Computed values

Formula & Space group & measured & Method & Remark & Result \\
\hline
ScNi7 & P-6m2 & - & r²SCAN & - & saturation magnetization 0.44 T; spin polarization ratio at the Fermi level -77 % \\
orthorhombic Sb$_{2}$Se$_{3}$ & Pnma & electronic permittivity 15.1 (Sb2S3 type, single crystal, along c, 90 K, infrared reflectivity), refractive index 4.05 (at 1550 nm, crystalline state, ellipsometry) & r²SCAN and r²SCAN+rVV10 & - & optical dielectric constant 15.0; lattice contribution to the permittivity ε$_{latt}$ 57.6; refractive index n 3.88; birefringence 1.109; below-bandgap Fresnel reflectance 0.348; α$_{e}$ 27.3 Å³ per formula unit \\
PbSeO3 & P21/m & - & r²SCAN & - & number of electrons in occupied 6s states per Pb atom 1.9; band center ε_6s − E$_{VBM}$ of occupied Pb states -5.57 eV; number of electrons in occupied 6p states per Pb atom 0.9; band center ε_6p − E$_{VBM}$ of occupied Pb states -3.28 eV; number of electrons in occupied 4p states per Se atom 2.1; band center ε_4p − E$_{VBM}$ of occupied Se states -5.05 eV \\
trigonal YCuTe$_{2}$ & P3m1 & - & r²SCAN+rVV10 & - & total magnetic moment per atom 0.00 Bohr magnetons per atom \\
tetragonal SrAu$_{2}$O$_{4}$ & I4$_{1}$/a & - & r²SCAN & - & rms thermal displacement of Sr atoms parallel to c at 298 K 0.082 Å; u$_{rms}$ of Sr perpendicular to c at 298 K 0.084 Å; rms thermal displacement of Au atoms parallel to c at 298 K 0.058 Å; u$_{rms}$ of Au perpendicular to c at 298 K 0.069 Å; rms thermal displacement of O atoms parallel to c at 298 K 0.074 Å; u$_{rms}$ of O perpendicular to c at 298 K 0.089 Å \\
wurtzite BAs & - & - & r²SCAN & signs depend on the cell's orientation & piezoelectric coefficient d$_{15}$ 1.0 pC/N; piezoelectric coefficient d$_{31}$ 0.5 pC/N; piezoelectric coefficient d$_{33}$ -1.0 pC/N \\
rhombohedral ZrTeS & R3m & - & r²SCAN+rVV10 & - & Zr–S nearest-neighbor distance 2.56 Å; Zr–Te nearest-neighbor distance 2.92 Å \\
orthorhombic Cs$_{2}$NaSnSb$_{2}$ & Ibam & - & r²SCAN+rVV10 & - & VLT (10 nm film) 48 %; spectral extent of optical hyperbolicity 0.43 eV; absorptive part ε$_{2}$ of the interband dielectric function averaged from 800 to 2500 nm 2.6 \\